DFT results

formula  space group  theory  result
ScZr4Ru  C2/m  r2SCAN meta-GGA  3d orbital population per Sc atom (occupied states) 1.7; barycentre of the filled part of the Sc 3d band referenced to the Fermi energy -1.35 eV; 4d orbital population per Zr atom (occupied states) 3.1; barycentre of the filled part of the Zr 4d band referenced to the Fermi energy -1.64 eV; 4d orbital population per Ru atom (occupied states) 7.4; barycentre of the filled part of the Ru 4d band referenced to the Fermi energy -2.47 eV
BaCu$_8$Mg$_2$V$_6$O$_{26}$  Pm  r2SCAN+U  5p orbital population per Ba atom (occupied states) 5.9; normalized first moment of the occupied Ba 5p projected density of states about the VBM -10.72 eV; 3d orbital population per Cu atom (occupied states) 9.2; normalized first moment of the occupied Cu 3d projected density of states about the VBM -3.53 eV; 3d orbital population per V atom (occupied states) 2.9; normalized first moment of the occupied V 3d projected density of states about the VBM -3.69 eV
ScZrSeS  R3m  r2SCAN meta-GGA  3p orbital population per S atom (occupied states) 4.6; barycentre of the filled part of the S 3p band referenced to the Fermi energy -6.18 eV
CsPO$_2$S  P2$_1$/c  r2SCAN meta-GGA  3p orbital population per S atom (occupied states) 4.7; normalized first moment of the occupied S 3p projected density of states about the VBM -0.96 eV
TlGdS$_2$  R$\bar{3}$m  r2SCAN+rVV10  3p orbital population per S atom (occupied states) 4.7; normalized first moment of the occupied S 3p projected density of states about the VBM -2.47 eV
Ba$_{11}$Os$_4$O$_{24}$  I4$_1$/a  r2SCAN meta-GGA  5p orbital population per Ba atom (occupied states) 5.9; normalized first moment of the occupied Ba 5p projected density of states about the VBM -11.97 eV; 5d orbital population per Os atom (occupied states) 4.9; normalized first moment of the occupied Os 5d projected density of states about the VBM -5.70 eV; 2p orbital population per O atom (occupied states) 5.0; normalized first moment of the occupied O 2p projected density of states about the VBM -3.26 eV
RbSrHgCl5  C2/c  r2SCAN+rVV10  4p orbital population per Rb atom (occupied states) 6.0; normalized first moment of the occupied Rb 4p projected density of states about the VBM -8.35 eV; 5d orbital population per Hg atom (occupied states) 10; normalized first moment of the occupied Hg 5d projected density of states about the VBM -4.90 eV; 3p orbital population per Cl atom (occupied states) 5.7; normalized first moment of the occupied Cl 3p projected density of states about the VBM -0.96 eV
Ti$_2$Nb$_6$Ru  C2/m  r2SCAN meta-GGA  3d orbital population per Ti atom (occupied states) 2.8; barycentre of the filled part of the Ti 3d band referenced to the Fermi energy -1.47 eV; 4d orbital population per Nb atom (occupied states) 4.3; barycentre of the filled part of the Nb 4d band referenced to the Fermi energy -1.80 eV; 4d orbital population per Ru atom (occupied states) 7.3; barycentre of the filled part of the Ru 4d band referenced to the Fermi energy -2.72 eV
Mg$_6$NiCoO$_8$  P4/mmm  r2SCAN+U  3d orbital population per Ni atom (occupied states) 8.3; normalized first moment of the occupied Ni 3d projected density of states about the VBM -2.89 eV; 3d orbital population per Co atom (occupied states) 7.2; normalized first moment of the occupied Co 3d projected density of states about the VBM -2.51 eV; 2p orbital population per O atom (occupied states) 5.5; normalized first moment of the occupied O 2p projected density of states about the VBM -3.03 eV
SrPb$_2$PtO$_6$  P2$_1$/c  r2SCAN meta-GGA  6s orbital population per Pb atom (occupied states) 1.6; barycentre of the filled part of the Pb 6s band referenced to the Fermi energy -6.84 eV; 6p orbital population per Pb atom (occupied states) 1.0; barycentre of the filled part of the Pb 6p band referenced to the Fermi energy -3.92 eV; 5d orbital population per Pt atom (occupied states) 7.4; barycentre of the filled part of the Pt 5d band referenced to the Fermi energy -4.52 eV
W$_2$MnFe$_3$  P6$_3$/mmc  r2SCAN meta-GGA  5d orbital population per W atom (occupied states) 5.1; barycentre of the filled part of the W 5d band referenced to the Fermi energy -2.68 eV; 3d orbital population per Mn atom (occupied states) 5.7; barycentre of the filled part of the Mn 3d band referenced to the Fermi energy -3.04 eV; 3d orbital population per Fe atom (occupied states) 6.8; barycentre of the filled part of the Fe 3d band referenced to the Fermi energy -2.60 eV
ScZrNi  Pnma  r2SCAN meta-GGA  3d orbital population per Sc atom (occupied states) 1.8; barycentre of the filled part of the Sc 3d band referenced to the Fermi energy -1.58 eV; 4d orbital population per Zr atom (occupied states) 3.3; barycentre of the filled part of the Zr 4d band referenced to the Fermi energy -1.85 eV; 3d orbital population per Ni atom (occupied states) 8.8; barycentre of the filled part of the Ni 3d band referenced to the Fermi energy -2.37 eV
CaAgAu2Ga2  P-3m1  r2SCAN meta-GGA  4p orbital population per Ga atom (occupied states) 2.6; barycentre of the filled part of the Ga 4p band referenced to the Fermi energy -3.21 eV
Li3AlGeO5  Pna21  r2SCAN meta-GGA  3p orbital population per Al atom (occupied states) 0.7; normalized first moment of the occupied Al 3p projected density of states about the VBM -3.41 eV; 4s orbital population per Ge atom (occupied states) 0.6; normalized first moment of the occupied Ge 4s projected density of states about the VBM -6.57 eV; 4p orbital population per Ge atom (occupied states) 1.0; normalized first moment of the occupied Ge 4p projected density of states about the VBM -3.42 eV
Ba3ZnGa2  Cmmm  r2SCAN meta-GGA  5p orbital population per Ba atom (occupied states) 6.0; barycentre of the filled part of the Ba 5p band referenced to the Fermi energy -13.98 eV; 3d orbital population per Zn atom (occupied states) 10; barycentre of the filled part of the Zn 3d band referenced to the Fermi energy -7.35 eV; 4s orbital population per Ga atom (occupied states) 1.7; barycentre of the filled part of the Ga 4s band referenced to the Fermi energy -5.58 eV
Ti$_3$Fe$_3$N  Fd$\bar{3}$m  r2SCAN meta-GGA  3d orbital population per Ti atom (occupied states) 2.8; barycentre of the filled part of the Ti 3d band referenced to the Fermi energy -2.20 eV; 3d orbital population per Fe atom (occupied states) 6.8; barycentre of the filled part of the Fe 3d band referenced to the Fermi energy -2.51 eV; 2p orbital population per N atom (occupied states) 4.2; barycentre of the filled part of the N 2p band referenced to the Fermi energy -5.19 eV